First-principles data

ZB gallium(III) arsenide, hydrogen interstitial (Hᵢ) / HSE06 (remark: shallow levels aren't counted) / upper limit of the stable charge-state range 1 e / q_min (most negative stable charge) -1 e
HfNBr/SnSe₂ van der Waals heterostructure / HSE06 with r2SCAN's spin-orbit shift / calculated band gap of SnSe₂ 1.45 eV / calculated band gap of HfNBr 2.97 eV
normal spinel magnesium aluminum oxide / PBEsol / minimum optical phonon frequency ω_min at the Γ point (imaginary modes negative) 254.2 1/cm / directionally averaged lattice thermal conductivity κ_L at 300 K 33.33 W/mK / mean κ_lat of the monoisotopic crystal at T = 300 K 33.73 W/mK; vs measured: thermal conductivity = 14.6 W/(m K) (spinel, 300 K)
Sr3Mn2O5 [Immm] / r2SCAN / net magnetic moment μ 0.7 μB per atom
CdSnSbAs [Cc] / r2SCAN with spin–orbit coupling (remark: The undoped crystal's own electrons and holes change the coefficient by 10 μV/K or more up to 10¹⁹ per cm³ at 300 K, up to 10¹⁹ at 600 K and up to 10²⁰ at 900 K, and the second set's often at heavier doping and lower temperature too. Those values, of which some even have their sign reversed, hang on the gap, and on giving electrons and holes the same relaxation time. r2SCAN usually makes a gap too narrow. HSE06 gives these bands a gap of 0.09 eV) / conductivity-to-relaxation-time ratio (undoped, most conductive direction, 300 K) 0.52 ×10¹⁸ per Ω m s / conductivity-to-relaxation-time ratio (undoped, most conductive direction, 600 K) 1.5 ×10¹⁸ per Ω m s / conductivity-to-relaxation-time ratio (undoped, most conductive direction, 900 K) 2.8 ×10¹⁸ per Ω m s / undoped σ/τ along the second-best conducting axis at 300 K 0.29 ×10¹⁸ per Ω m s / undoped σ/τ along the second-best conducting axis at 600 K 1.0 ×10¹⁸ per Ω m s / undoped σ/τ along the second-best conducting axis at 900 K 2.0 ×10¹⁸ per Ω m s
boron nitride (BN) [F4̄3m, No. 216], vacancy on the boron sublattice paired with boron-site carbon (V_B–C_B) / PBE0 (remark: v_B(-3) may not be converged) / binding energy of the complex (positive if bound) for C_B⁺¹ + V_B⁻³ → (C_B–V_B)⁻² 2.38 eV
VMgLiO₄ [Cmcm, No. 63] / LDA (remark: of the electrons alone, at long wavelengths) / index of refraction (n) 1.92 / birefringence 0.0235
Ni₉Cr₂V [P4/mmm, No. 123] / r2SCAN / DOS(E_F) 0.62 per eV per atom
a-SiC:H (61 at.% Si, 5 at.% C and 34 at.% H, ρ = 2.059 g/cm³) / r2SCAN+rVV10 (remark: a learned potential made the glass; the alloy has partly unmixed) / pressure 3.0 GPa
ZnBiCsF₆ [P3̄1c, No. 163] / HSE06 / calculated E_gap 6.0 eV
NbCeGe₃ [P6₃/mmc, No. 194] / r2SCAN / DOS(E_F) 0.47 per eV per atom
LiBr(100)/NaInS₂(101̄4) / r2SCAN+rVV10 / ideal work of separation (W_sep) 0.606 J/m² / smallest cross-interface atomic separation 2.53 Å / interface dipole (ID) 0.336 eV